| Compound | Space group | Functional | Result |
|---|---|---|---|
| Li4Fe2O5 | #65 | r2SCAN+U | m*_h,∥c 0.45 m_0; hole effective mass along the a axis 0.65 m_0; m_h* along b 32 m_0 |
| C15H11CrNO3 | P-1 | r2SCAN+rVV10 | hole effective mass along a direction 18° from [1−11] 12 m_0; m_h* (20° from b*) 22 m_0 |
| Ag2GaCrF8 | #65 | r2SCAN+U | hole effective mass along the a axis 2.6 m_0; m*_h,∥c 4.2 m_0 |
| Ba2BeZrS5 | #36 | r2SCAN+rVV10 | hole effective mass along the a axis 1.9 m_0; m_h* along b 1.9 m_0; m*_h,∥c 2.2 m_0 |
| Au2P7 | #12 | r²SCAN | hole effective mass at 9° from the a axis 0.30 m_0; effective hole mass along a direction tilted 9° from the normal to the a–b plane 0.42 m_0; m_h* along b 1.0 m_0 |
| SrAg2F4 | Cmmm | r²SCAN | m*_h,∥c 1.2 m_0; hole effective mass along the a axis 2.6 m_0 |
| Ca3AlSb3 | Cmce | r2SCAN+rVV10 | m*_h,∥c 0.58 m_0; m_h* along b 0.73 m_0; hole effective mass along the a axis 0.78 m_0 |
| La2NiRhO6 | #14 | r2SCAN+U | m_h* (11° from a*) 12 m_0; m_h* along b 21 m_0; m_h at 11° to [001] 36 m_0 |
| Pb8Cd(BO3)6 | #148 | r²SCAN | effective hole mass parallel to the ab plane 6.0 m_0; m*_h,∥c 4.7 m_0 |
| Zr2Ni2AlSb | I-42d | r²SCAN | effective hole mass parallel to the ab plane 1.2 m_0; m*_h,∥c 11 m_0 |
| Li2GdYF8 | #82 | r²SCAN | effective hole mass parallel to the ab plane 24 m_0; m*_h,∥c 21 m_0 |
| KTl3U2S6 | #12 | r2SCAN+rVV10 | m_h* along b 0.96 m_0; m*_h,∥c 38 m_0 |